## y-Y2Si2O7, Y-site Cd (CdY), 1 out of 8
DFT (r2SCAN) results
net spin magnetization integrated over the cell: 1 Bohr magnetons
max. atomic spin moment m_s: 0.229 Bohr magnetons

## (11-1)-oriented monoclinic AgO surface (P2/c)
DFT (r2SCAN) results
surface energy per unit area: 0.65 J/m^2